First-principles data

LaScMg4 in Cm was studied in DFT (r2SCAN), where its energy above hull equals 105 meV/atom, its cohesive energy equals 2.48 eV/atom, its states at Fermi level equals 0.67 per eV per atom, its unenhanced Sommerfeld coefficient equals 9.54 mJ/(mol K²) and its density equals 3.00 g/cm³.

Within DFT (r2SCAN), tetragonal CaLa3 in P4/mmm is found to have an energy above hull of 21 meV/atom, a cohesive energy of 3.45 eV/atom, a states at Fermi level of 1.19 per eV per atom, an unenhanced Sommerfeld coefficient of 11.20 mJ/(mol K²) and a density of 4.81 g/cm³.

Within r2SCAN+rVV10, orthorhombic EuGa2Te4 in Cccm is found to have an energy above hull of 0.0 meV/atom, a cohesive energy of 3.49 eV/atom, a states at Fermi level of 0.23 per eV per atom, an unenhanced Sommerfeld coefficient of 3.78 mJ/(mol K²), a density of 5.97 g/cm³ and a formation energy with spin-orbit coupling of -0.842 eV/atom.

Within DFT (r2SCAN), monoclinic SnP4 in P21/c is found to have an energy above hull of 105 meV/atom, a cohesive energy of 3.28 eV/atom, a states at Fermi level of 0.18 per eV per atom, an unenhanced Sommerfeld coefficient of 2.05 mJ/(mol K²), a density of 3.60 g/cm³ and a formation energy with spin-orbit coupling of 0.086 eV/atom.

hexagonal YbZnIn in P63/mmc was studied in DFT (r2SCAN), where its energy above hull equals 13 meV/atom, its cohesive energy equals 2.44 eV/atom, its states at Fermi level equals 0.68 per eV per atom, its unenhanced Sommerfeld coefficient equals 4.80 mJ/(mol K²), its density equals 8.62 g/cm³ and its formation energy with spin-orbit coupling equals -0.489 eV/atom.

Within r2SCAN+U+rVV10, monoclinic KPb2MnBr8 in P2/m is found to have an energy above hull of 98 meV/atom, a states at Fermi level of 0.32 per eV per atom, an unenhanced Sommerfeld coefficient of 9.0 mJ/(mol K²), a density of 4.75 g/cm³ and a formation energy with spin-orbit coupling of -1.044 eV/atom.

Within DFT (r2SCAN), Rb5Hg19 in I4/m is found to have an energy above hull of 0.0 meV/atom, a cohesive energy of 0.76 eV/atom, a states at Fermi level of 0.31 per eV per atom, an unenhanced Sommerfeld coefficient of 17.5 mJ/(mol K²), a density of 9.32 g/cm³ and a formation energy with spin-orbit coupling of -0.244 eV/atom.

Within DFT (r2SCAN), orthorhombic Mg4Pt in Pbam is found to have an energy above hull of 93 meV/atom, a cohesive energy of 2.91 eV/atom, a states at Fermi level of 0.38 per eV per atom, an unenhanced Sommerfeld coefficient of 4.45 mJ/(mol K²), a density of 4.70 g/cm³ and a formation energy with spin-orbit coupling of -0.389 eV/atom.

rhombohedral YNiIr2Al4 in R-3m was studied in DFT (r2SCAN), where its energy above hull equals 98 meV/atom, its cohesive energy equals 5.49 eV/atom, its states at Fermi level equals 0.49 per eV per atom, its unenhanced Sommerfeld coefficient equals 9.12 mJ/(mol K²), its density equals 8.26 g/cm³ and its formation energy with spin-orbit coupling equals -0.805 eV/atom.

La6BiSe4 in Cmcm was studied in r2SCAN+rVV10, where its energy above hull equals 48 meV/atom, its cohesive energy equals 5.38 eV/atom, its states at Fermi level equals 0.69 per eV per atom, its unenhanced Sommerfeld coefficient equals 17.9 mJ/(mol K²), its density equals 6.72 g/cm³ and its formation energy with spin-orbit coupling equals -1.856 eV/atom.

CeTb3N4 in P2/c was studied in DFT (r2SCAN), where its energy above hull equals 4 meV/atom, its states at Fermi level equals 0.41 per eV per atom, its unenhanced Sommerfeld coefficient equals 7.76 mJ/(mol K²) and its density equals 9.17 g/cm³.

Hf3CoAl3Si2 in P-62m was studied in DFT (r2SCAN), where its energy above hull equals 42 meV/atom, its cohesive energy equals 5.51 eV/atom, its states at Fermi level equals 0.43 per eV per atom, its unenhanced Sommerfeld coefficient equals 9.18 mJ/(mol K²), its density equals 8.45 g/cm³ and its formation energy with spin-orbit coupling equals -0.632 eV/atom.

Within DFT (r2SCAN), D019 Mn3Ga in P63/mmc is found to have an energy above hull of 19 meV/atom, a cohesive energy of 3.28 eV/atom, a states at Fermi level of 0.59 per eV per atom, an unenhanced Sommerfeld coefficient of 5.56 mJ/(mol K²) and a density of 6.70 g/cm³. As measured, Mn3Ga (tetragonal DO22, I4/mmm) has a Sommerfeld coefficient of 19 mJ/(mol K²) (polycrystal, fit below 5 K, low-temperature specific heat). As measured, Mn3Ga (tetragonal, I4/mmm) has a density of 7184 kg/m³, or 7.184 g/cm³ (300 K, from X-ray cell).

tetragonal Ni4Pt5 in I4/mmm was studied in DFT (r2SCAN), where its energy above hull equals 52 meV/atom, its cohesive energy equals 5.30 eV/atom, its states at Fermi level equals 0.67 per eV per atom, its unenhanced Sommerfeld coefficient equals 14.13 mJ/(mol K²), its density equals 16.48 g/cm³ and its formation energy with spin-orbit coupling equals -0.068 eV/atom.

tetragonal Zr2TaGa2 in P4/mbm was studied in DFT (r2SCAN), where its energy above hull equals 55 meV/atom, its cohesive energy equals 5.53 eV/atom, its states at Fermi level equals 0.69 per eV per atom, its unenhanced Sommerfeld coefficient equals 8.10 mJ/(mol K²), its density equals 8.94 g/cm³ and its formation energy with spin-orbit coupling equals -0.527 eV/atom.

Within DFT (r2SCAN), monoclinic Mg8Sn2Si in C2/m is found to have an energy above hull of 146 meV/atom, a cohesive energy of 2.31 eV/atom, a states at Fermi level of 0.29 per eV per atom, an unenhanced Sommerfeld coefficient of 7.5 mJ/(mol K²), a density of 3.02 g/cm³ and a formation energy with spin-orbit coupling of -0.052 eV/atom.